{"compound": "intermetallic CrAu3", "space_group": "I4/mmm, #139", "method": "DFT-r2SCAN", "density of states within about 0.4 eV of the Fermi energy [states/eV per atom]": 0.269, "arithmetic mean of the Voigt and Reuss shear moduli [GPa]": 42.02, "E_VRH [GPa]": 114.8, "max. atomic spin moment m_s [Bohr magnetons]": 3.926, "orbital moment m_orb of the most strongly magnetic element [Bohr magnetons]": -0.042, "Poisson's ratio ν_H in the Hill approximation": 0.365}
{"compound": "zinc-blende silicon carbide", "system": "gold incorporated on the silicon sublattice (Au_Si), substituted fraction x = 1/27", "method": "DFT-r2SCAN", "unit-cell edge length a [Å]": 4.378, "mean dopant–neighbour distance over the 4 closest atoms [Å]": 2.121, "per-atom volume change ΔV/V_0 [%]": 1.496}
{"compound": "La2RhPdAs2O2", "space_group": "P-4m2, #115", "method": "DFT-r2SCAN", "La 5d partial density of states at the Fermi level per eV per La atom": 0.17, "La 4f partial density of states at the Fermi level per eV per La atom": 0.050, "Rh 4d partial density of states at the Fermi level per eV per Rh atom": 0.95, "Pd 4d partial density of states at the Fermi level per eV per Pd atom": 0.45, "As 4s partial density of states at the Fermi level per eV per As atom": 0.013, "As 4p partial density of states at the Fermi level per eV per As atom": 0.53}
{"compound": "cerium manganese gallium oxide CeMn2GaO6", "space_group": "R3, #146", "method": "r²SCAN+U shifted to the HSE06 gap", "calculated absorption edge offset above E_g [eV]": 0.01, "direct absorption edge (α = 10 μm⁻¹) [eV]": 0.99, "coefficient of direct absorption for 589 nm light [per μm]": 19, "maximum theoretical PV efficiency for a 0.5-micrometer-thick absorber (direct absorption only) [%]": 31.1}
{"compound": "monoclinic lead chromate", "experiment": "formation enthalpy = -930.9 kJ/mol (298.15 K)", "method": "DFT-r2SCAN", "formation enthalpy [eV per atom]": -1.75}
{"compound": "Cr3SeBr7", "space_group": "P3m1, #156", "method": "r²SCAN+U+rVV10", "density-of-states mass of conduction electrons [m0]": 3.2, "conduction band effective density of states N_c at 300 K [cm^-3]": 1.4e+20, "CB1–CB2 separation within the CBM spin channel [eV]": 0.00, "energy of the opposite-spin conduction band minimum above the CBM [eV]": 1.27, "hole eff. mass [m0]": 4.1, "density of states effective mass of holes [m0]": 5.5}
{"compound": "nickel palladium sulfide NiPd3S4", "space_group": "P4_2/m, #84", "system": "electrons", "method": "r²SCAN + SOC", "remark": "The undoped crystal's own electrons and holes change the coefficient by 10 μV/K or more up to 10¹⁸ per cm³ at 300 K, up to 10¹⁹ at 600 K and up to 10²⁰ at 900 K, and the second set's often at heavier doping and lower temperature too. Those values hang on the gap, and on giving electrons and holes the same relaxation time. r2SCAN usually makes a gap too narrow. HSE06 gives these bands a gap of 1.06 eV", "S at carrier concentration 1e+18 cm⁻³ and T = 900 K [uV/K]": -195, "S at carrier concentration 1e+19 cm⁻³ and T = 900 K [uV/K]": -197, "S at carrier concentration 1e+20 cm⁻³ and T = 900 K [uV/K]": -187, "S at carrier concentration 1e+21 cm⁻³ and T = 900 K [uV/K]": -101}
{"compound": "HfO1.958Se0.042", "space_group": "P21/c", "system": "random alloy", "method": "DFT-r2SCAN", "V/N [A^3/atom]": 11.6}